First-principles data

Ba2CaGaTe4I in #36 by DFT (r2SCAN) → cell volume V 1335 Å³, number of atoms in the cell 36
In2Al6As7Bi in #156 by GFN1-xTB (tight binding) → cell volume V (16 atoms) 389.8 Å³
alpha-ScHO2 in #62 by MACE-MPA-0 (machine-learned potential) → cell volume V (Z = 4) 160.3 Å³, volume per atom 10.02 Å³
Bi2RuFeO6 in #25 by PET-OMat-S (machine-learned potential) → cell volume V 146.7 Å³, number of formula units Z 1
elemental silicon-II by DFT (PBE) → cell volume V (4 atoms) 61.66 Å³
PbSnTeSe in R3m by r2SCAN+rVV10 → cell volume V (hexagonal axes, 12 atoms) 364.0 Å³
CrFe2P12 in #14 by DFT (PBE) → cell volume V (30 atoms) 448.2 Å³
Y2MgIr2 in #71 by DFT (r2SCAN) → cell volume V 208.8 Å³, number of formula units Z 2
Ba3VP3 in #14 by DFT (PBE) → cell volume V (Z = 4) 827.4 Å³
CrRh2S4 in #227 by DFT (r2SCAN) → cell volume V 988.4 Å³, number of formula units Z 8, volume per atom 17.65 Å³
ScHfSn in #129 by DFT (r2SCAN) → cell volume V 140.0 Å³, number of formula units Z 2
Zn2OSe in P4/nmm by DFT-LDA → cell volume V 113.2 Å³, number of formula units Z 2, volume per atom 14.15 Å³